Computed values

Calculations on Ni3B on AlGaN2(0001) with DFT-r2SCAN yield an interfacial energy per unit area (γ_int) of 2.11 J/m2. Calculations on the Ni2Ga3/β-Ga2O3 (100) interface with DFT-r2SCAN yield an interfacial energy per unit area (γ_int) of 1.70 J/m2. Calculations on the MoSi2/Si (001) interface, with Ir segregated at the interface with DFT-r2SCAN yield an interfacial energy per unit area (γ_int) of 1.29 J/m2. With DFT-r2SCAN, we obtain for the ZrB2/GaN (0001) interface an interfacial energy per unit area (γ_int) of 0.39 J/m2. Calculations on the IrSn2/AlGaN2 (0001) interface with DFT-r2SCAN yield an interfacial energy per unit area (γ_int) of 1.69 J/m2. With DFT-r2SCAN, we obtain for the V/In2AsP (110) interface an interfacial energy per unit area (γ_int) of -0.0600 J/m2. Calculations on the HfGe/AlN (0001) interface with DFT-r2SCAN yield an interfacial energy per unit area (γ_int) of 2.15 J/m2. Calculations on the TaRu/InP (001) interface with DFT-r2SCAN yield an interfacial energy per unit area (γ_int) of 0.28 J/m2. Calculations on the Ni3Ga/6H-SiC (000-1) interface with DFT-r2SCAN yield an interfacial energy per unit area (γ_int) of 1.13 J/m2. Calculations on PtSi on Si(111), with segregated Ag with DFT-r2SCAN yield an interfacial energy per unit area (γ_int) of 0.89 J/m2. With DFT-r2SCAN, we obtain for the CaSi/GaN (10-10) interface an interfacial energy per unit area (γ_int) of 0.67 J/m2. With DFT-r2SCAN, we obtain for the Zr6FeAl2/Si (110) interface an interfacial energy per unit area (γ_int) of 0.21 J/m2. With DFT-r2SCAN, we obtain for the ScNi2Ga/AlGaN2 (0001) interface an interfacial energy per unit area (γ_int) of 0.26 J/m2. With DFT-r2SCAN, we obtain for the PdCu/diamond (001) interface an interfacial energy per unit area (γ_int) of 4.14 J/m2. Calculations on the Re2P/c-BN (001) interface with DFT-r2SCAN yield an interfacial energy per unit area (γ_int) of 4.78 J/m2. Calculations on the Sr/AlGaSb2 (001) interface with DFT-r2SCAN yield an interfacial energy per unit area (γ_int) of -2.48 J/m2. With DFT-r2SCAN, we obtain for Ti2Ga on AlSb(001) an interfacial energy per unit area (γ_int) of 0.65 J/m2. With DFT-r2SCAN, we obtain for the Au3Cu/4H-SiC (0001) interface an interfacial energy per unit area (γ_int) of 1.27 J/m2. With DFT-r2SCAN, we obtain for the NbB/BeTe (110) interface an interfacial energy per unit area (γ_int) of 1.63 J/m2. With DFT-r2SCAN, we obtain for AuPb2 on AlGaAs2(110) an interfacial energy per unit area (γ_int) of 0.63 J/m2. With DFT-r2SCAN, we obtain for C49-TiSi2 on CdS(10-10) an interfacial energy per unit area (γ_int) of 0.10 J/m2. With DFT-r2SCAN, we obtain for the Gd3Si5/InGaAs2 (110) interface an interfacial energy per unit area (γ_int) of -0.17 J/m2. Calculations on the MoIr/AlGaN2 (0001) interface with DFT-r2SCAN yield an interfacial energy per unit area (γ_int) of 2.21 J/m2. With DFT-r2SCAN, we obtain for BaGe6 on 3C-SiC(001) an interfacial energy per unit area (γ_int) of 1.14 J/m2. With DFT-r2SCAN, we obtain for the VNi3/Si (001) interface an interfacial energy per unit area (γ_int) of 0.44 J/m2. Calculations on the YSn3/Ge (001) interface with DFT-r2SCAN yield an interfacial energy per unit area (γ_int) of 0.27 J/m2. Calculations on the Ru2Si/InAlAs2 (110) interface with DFT-r2SCAN yield an interfacial energy per unit area (γ_int) of 1.16 J/m2. With DFT-r2SCAN, we obtain for the ZrNi2Si2/AlP (110) interface an interfacial energy per unit area (γ_int) of 1.16 J/m2. Calculations on the LaPt2/AlGaAs2 (110) interface with DFT-r2SCAN yield an interfacial energy per unit area (γ_int) of 0.33 J/m2. With DFT-r2SCAN, we obtain for CaAu5 on Ge(001) an interfacial energy per unit area (γ_int) of 0.23 J/m2. With DFT-r2SCAN, we obtain for the ScAu/4H-SiC (000-1) interface an interfacial energy per unit area (γ_int) of 1.38 J/m2. Calculations on the TaMoN/3C-SiC (110) interface with DFT-r2SCAN yield an interfacial energy per unit area (γ_int) of 0.70 J/m2.